DFT results

monazite-type BiPO4 (space group P21/c) was studied in r2SCAN meta-GGA, where its constant-volume heat capacity at 50 K equals 24.0 J/(mol K), its constant-volume heat capacity at 100 K equals 50.4 J/(mol K), its constant-volume heat capacity at 200 K equals 82.8 J/(mol K), its constant-volume heat capacity at 298 K equals 102.6 J/(mol K), its constant-volume heat capacity at 600 K equals 131.4 J/(mol K) and its constant-volume heat capacity at 1000 K equals 142.2 J/(mol K). MoS3 (space group Imma) was studied in PBEsol+DMFT, where its Sommerfeld coefficient equals 8.872 mJ/(mol K²). Within r2SCAN meta-GGA, NiRh6Pt (space group C2/m) is found to have a formation energy relative to the convex hull of 37 meV atom⁻¹, a cohesive energy (E_coh) of 5.37 eV per atom, a total DOS at the Fermi energy of 1.29 per eV per atom, a band value of the electronic specific heat coefficient of 24.40 mJ/(mol K²), a ρ of 13.28 g/cc and a formation energy per atom including spin-orbit coupling of 0.001 eV per atom. Sc3SiSe2 (space group Immm) was studied in r2SCAN meta-GGA, where its formation energy relative to the convex hull equals 0.0 meV atom⁻¹, its cohesive energy (E_coh) equals 5.18 eV per atom, its total DOS at the Fermi energy equals 0.32 per eV per atom, its band value of the electronic specific heat coefficient equals 4.50 mJ/(mol K²) and its ρ equals 4.33 g/cc. La5In2Ge2 (space group Cmce) was studied in r2SCAN meta-GGA, where its formation energy relative to the convex hull equals 90 meV atom⁻¹, its cohesive energy (E_coh) equals 4.29 eV per atom, its total DOS at the Fermi energy equals 0.87 per eV per atom, its band value of the electronic specific heat coefficient equals 18.45 mJ/(mol K²) and its ρ equals 6.35 g/cc. Within r2SCAN+rVV10, amorphous germanium-tellurium-selenium (14 at.% Ge, 50 at.% Te and 36 at.% Se) (remark: a learned potential made the glass; the alloy has partly unmixed) is found to have a S_vib(300 K) of 5.59 k_B per atom and a zero-point energy per atom of 21.8 meV atom⁻¹. Within PBEsol+DMFT, MgNbZn₂ (space group P4/mmm) is found to have a Sommerfeld coefficient of 2.956 mJ/(mol K²). NaEr₄Ge₄ (space group Pnma) was studied in r2SCAN, harmonic, at constant volume, where its harmonic vibrational heat capacity at 298 K calculated with r2SCAN equals 216.0 J/(mol K). CaIrGaAl₃ (space group Pmma) was studied in r2SCAN meta-GGA, where its formation energy relative to the convex hull equals 95 meV atom⁻¹, its cohesive energy (E_coh) equals 4.45 eV per atom, its total DOS at the Fermi energy equals 0.25 per eV per atom, its band value of the electronic specific heat coefficient equals 3.54 mJ/(mol K²), its ρ equals 5.75 g/cc and its formation energy per atom including spin-orbit coupling equals -0.642 eV per atom. YFe₃ (space group R3̄m) was studied in r2SCAN meta-GGA, where its formation energy relative to the convex hull equals 28 meV atom⁻¹, its cohesive energy (E_coh) equals 4.52 eV per atom, its total DOS at the Fermi energy equals 0.58 per eV per atom, its band value of the electronic specific heat coefficient equals 5.52 mJ/(mol K²) and its ρ equals 6.75 g/cc. Within r2SCAN meta-GGA, La₄IrPd (space group P2₁/m) is found to have a formation energy relative to the convex hull of 35 meV atom⁻¹, a cohesive energy (E_coh) of 5.10 eV per atom, a total DOS at the Fermi energy of 1.03 per eV per atom, a band value of the electronic specific heat coefficient of 14.58 mJ/(mol K²), a ρ of 7.92 g/cc and a formation energy per atom including spin-orbit coupling of -0.598 eV per atom. NiRhZnAl (space group F4̄3m) was studied in r2SCAN meta-GGA, where its formation energy relative to the convex hull equals 66 meV atom⁻¹, its cohesive energy (E_coh) equals 4.43 eV per atom, its total DOS at the Fermi energy equals 0.45 per eV per atom, its band value of the electronic specific heat coefficient equals 4.24 mJ/(mol K²) and its ρ equals 8.42 g/cc. Within r2SCAN meta-GGA, rock-salt CaO is found to have a direction-averaged CLTE at 300 K of 10.95 ppm/°C, a macroscopic Grüneisen parameter at 300 K of 1.544, a molar heat capacity at constant pressure and 300 K of 42.42 J/(mol K) and a S(298.15 K) of 39.08 J/(mol K). Experimentally, CaO (Fm-3m) has a linear thermal expansion coefficient of 13 10⁻⁶/K (mean value up to 1200 C), a Grüneisen parameter of 1.35 (300 K), a heat capacity of 42.8 J/(mol K) (lime, 298 K) and a standard entropy of 38.1 J/(mol K) (lime, 298.15 K). SrAg₂Ge₂ (space group I4/mmm) was studied in r2SCAN meta-GGA, where its constant-volume heat capacity at 50 K equals 58.0 J/(mol K), its constant-volume heat capacity at 100 K equals 98.0 J/(mol K), its constant-volume heat capacity at 200 K equals 116.5 J/(mol K), its constant-volume heat capacity at 298 K equals 121.0 J/(mol K), its constant-volume heat capacity at 600 K equals 124.0 J/(mol K) and its constant-volume heat capacity at 1000 K equals 124.5 J/(mol K). Within r2SCAN+rVV10, IrTe₅ (space group C2/m) is found to have a formation energy relative to the convex hull of 65 meV atom⁻¹, a cohesive energy (E_coh) of 3.48 eV per atom, a total DOS at the Fermi energy of 0.49 per eV per atom, a band value of the electronic specific heat coefficient of 6.90 mJ/(mol K²), a ρ of 8.15 g/cc and a formation energy per atom including spin-orbit coupling of -0.117 eV per atom. Within PBEsol+DMFT, TiGe₂ (space group I4/mmm) is found to have a Sommerfeld coefficient of 7.365 mJ/(mol K²).